Computed values

Crystal, Space group, Theory, Remark, Result
SrAg2Zn2, I4/mmm, DFT (r2SCAN), -, magnetic moment per formula unit 0.00 μB
AlCo₂O₄, Fd3̄m, AM05, another spin order may be lower, magnetic moment per formula unit 7.00 μB
ZnNi₇As₂, I4/mmm, DFT (r2SCAN), -, total spin moment per formula unit 0.00 μB
monoclinic molybdenum dioxide, -, DFT (r2SCAN), -, magnetic moment per formula unit 0.00 μB
Fe₂HgS₄, P4̄2m, DFT (r2SCAN), -, total magnetic moment per formula unit 0.00 μB
Mn₂Sr₃O₅Br₂, I4/mmm, DFT (PBEsol), another spin order may be lower, net moment per formula unit 8.00 μB
Cr₂VScO₆, R3, DFT (r2SCAN), not the ground state, magnetic moment 8.0 μB per formula unit
AlFe₂, I4₁/amd, DFT (r2SCAN), -, net moment 4.97 μB/formula unit
Sn₂MoS₄Se₂, C2/m, TM, another spin order may be lower, M_tot 1.79 μB per formula unit
MgCd2Nd, Fm-3m, hybrid DFT (HSE06), "doubtful: the run may have ended in a false, metastable or unconverged electronic or spin state; another spin order may be lower", M_tot 3.90 μB per formula unit
MoSeO4, Cmmm, DFT (PBEsol), not the ground state, total magnetization per formula unit 1.13 μ_B
RbB₅C, P4mm, DFT (r2SCAN), -, total magnetic moment per formula unit 0.00 μB
AgCrSe₂ (silver chromium diselenide), R3m, PBE0, other calculations of this phase find no net moment, total magnetic moment per formula unit 3.0 μB
Zr3Te8O22, P-1, DFT (r2SCAN), -, magnetic moment 0.00 μB/formula unit
Bi₂MgCs₄, I4/mcm, DFT (r2SCAN), -, total magnetic moment 0.66 μB/formula unit
Co₆N, P3̄1m, r²SCAN-L, another spin order may be lower, total spin moment per formula unit 9.64 μB
Ti₂Zr, P6/mmm, DFT (r2SCAN), -, net magnetic moment 0.00 μB/formula unit
NbSc₃Zn₄Ag₈F₂₈, P1, DFT (r2SCAN), -, net magnetic moment 0.00 μB per formula unit
Rh₃Ce, Pm3̄m, rVV10, -, magnetic moment per formula unit 0.00 μB
CdI2-type iridium ditelluride, -, DFT (PBEsol), -, magnetic moment per formula unit 0.00 μB
MgCe₃Rb₃S₈, R3̄m, r²SCAN+rVV10, -, total spin moment per formula unit 1.00 μB
InGdLi₂, Fm3̄m, DFT (PBE), another spin order may be lower, net magnetic moment 7.10 μB per formula unit
ZrGeO₃, R3̄, DFT (r2SCAN), -, net magnetic moment 0.00 μB per formula unit
C12H16F6N2O4V2, P-1, r²SCAN+rVV10, -, M_tot 0.00 μB per formula unit
Ag₂Se (silver selenide), I4₁32, DFT (r2SCAN), -, magnetic moment 0.00 μB/formula unit
AlGaMg₄Na₂Te₈, P1, r²SCAN+rVV10, -, magnetic moment 0.00 μB/formula unit
Y₂LiB₆, P6/mmm, DFT (r2SCAN), -, magnetic moment 0.00 μB per formula unit
olivine lithium cobalt arsenate, -, r²SCAN+U, -, net moment per formula unit 0.00 μB
Ga₂Ir₃Ta₂HfLi₃Si, Imm2, hybrid DFT (HSE06), -, magnetic moment 0.00 μB per formula unit
RbSnBi, P63mc, r²SCAN+rVV10, -, total spin moment 0.00 μB per formula unit
Ir₂NiW, Pmmm, DFT (r2SCAN), -, total magnetic moment per formula unit 0.45 μB
Na2MnGeS4, I-42m, DFT (LDA), -, net moment per formula unit 0.00 μB